Simulation summary

compound & space group & theory & result \\
\hline
SrSb$_5$ & C2/m & r²SCAN+rVV10 & D(E$_F$) with spin-orbit interaction 0.38 per eV per atom \\
Mg$_6$Zn$_5$Sn & Immm & r2SCAN meta-GGA & D(E$_F$) with spin-orbit interaction 0.32 per eV per atom \\
Ca$_3$MgPt$_8$ & R3m & r2SCAN meta-GGA & D(E$_F$) with spin-orbit interaction 0.64 per eV per atom; E$_{coh}$ (SOC) 5.00 eV per atom \\
CaHg$_3$ & P6$_3$/mmc & r2SCAN meta-GGA & D(E$_F$) with spin-orbit interaction 0.41 per eV per atom \\
Pt$_2$TiAl & Pmmn & r2SCAN meta-GGA & D(E$_F$) with spin-orbit interaction 0.57 per eV per atom; E$_{coh}$ (SOC) 5.67 eV per atom \\
Cu$_2$HgIn$_2$S$_5$ & Cm & r2SCAN meta-GGA & D(E$_F$) with spin-orbit interaction 0.005 per eV per atom \\
HfNbV & Imma & r2SCAN meta-GGA & D(E$_F$) with spin-orbit interaction 1.24 per eV per atom; E$_{coh}$ (SOC) 5.64 eV per atom \\
ScRhPtSn & F-43m & r2SCAN meta-GGA & D(E$_F$) with spin-orbit interaction 0.56 per eV per atom \\
Ti4RhAu & P4/mmm & r2SCAN meta-GGA & D(E$_F$) with spin-orbit interaction 0.49 per eV per atom \\
Nb4GaSb2 & I4/mcm & r2SCAN meta-GGA & D(E$_F$) with spin-orbit interaction 0.35 per eV per atom \\
La$_2$Ir$_4$AuSb$_3$ & P-4m2 & r2SCAN meta-GGA & D(E$_F$) with spin-orbit interaction 0.36 per eV per atom \\
MnFeI$_6$ & C2/m & r²SCAN+U+rVV10 & D(E$_F$) with spin-orbit interaction 0.52 per eV per atom \\
Ti$_5$Pd$_6$Sn & Immm & r2SCAN meta-GGA & D(E$_F$) with spin-orbit interaction 0.72 per eV per atom \\
AcCd$_5$ & P6/mmm & r2SCAN meta-GGA & D(E$_F$) with spin-orbit interaction 0.36 per eV per atom \\
HfTa5Mn6 & Cmmm & r2SCAN meta-GGA & D(E$_F$) with spin-orbit interaction 0.30 per eV per atom; E$_{coh}$ (SOC) 5.36 eV per atom \\
Sc2RuAuC & P4/mmm & r2SCAN meta-GGA & D(E$_F$) with spin-orbit interaction 0.57 per eV per atom \\
Sn$_3$Te$_4$ & C2/m & r²SCAN+rVV10 & D(E$_F$) with spin-orbit interaction 0.45 per eV per atom \\
SrFe$_4$Am$_3$O$_{12}$ & Pm & r²SCAN+U & D(E$_F$) with spin-orbit interaction 0.50 per eV per atom \\
Sc2TiIr5B2 & P4/mbm & r2SCAN meta-GGA & D(E$_F$) with spin-orbit interaction 0.24 per eV per atom; E$_{coh}$ (SOC) 6.65 eV per atom \\
Ti$_2$SnS & R3m & r2SCAN meta-GGA & D(E$_F$) with spin-orbit interaction 0.58 per eV per atom \\
AgAu$_4$ & C2/m & r2SCAN meta-GGA & D(E$_F$) with spin-orbit interaction 0.26 per eV per atom \\
CrNiPt & Imm2 & r2SCAN meta-GGA & D(E$_F$) with spin-orbit interaction 0.90 per eV per atom; E$_{coh}$ (SOC) 4.61 eV per atom \\
Ag2Au5Al & Pbam & r2SCAN meta-GGA & D(E$_F$) with spin-orbit interaction 0.29 per eV per atom \\
SnBi3 & R-3m & r²SCAN+rVV10 & D(E$_F$) with spin-orbit interaction 0.47 per eV per atom \\
Ti3NbSn2 & P-3m1 & r2SCAN meta-GGA & D(E$_F$) with spin-orbit interaction 0.54 per eV per atom \\
TaCrPd6 & P4/mmm & r2SCAN meta-GGA & D(E$_F$) with spin-orbit interaction 0.40 per eV per atom \\
TiTa$_8$Nb$_2$ & C2/m & r2SCAN meta-GGA & D(E$_F$) with spin-orbit interaction 1.37 per eV per atom; E$_{coh}$ (SOC) 7.02 eV per atom \\
TaMnB & Pmma & r2SCAN meta-GGA & D(E$_F$) with spin-orbit interaction 0.31 per eV per atom; E$_{coh}$ (SOC) 6.20 eV per atom \\
ScHf$_3$Al$_8$ & R3m & r2SCAN meta-GGA & D(E$_F$) with spin-orbit interaction 0.36 per eV per atom; E$_{coh}$ (SOC) 4.75 eV per atom \\
Ba$_2$UTaS$_6$ & R-3m & r²SCAN+rVV10 & D(E$_F$) with spin-orbit interaction 0.26 per eV per atom \\
UMn2Si2 & I4/mmm & r2SCAN meta-GGA & D(E$_F$) with spin-orbit interaction 0.51 per eV per atom \\
UCo$_4$B$_4$ & P4$_2$/nmc & r2SCAN meta-GGA & D(E$_F$) with spin-orbit interaction 0.52 per eV per atom \\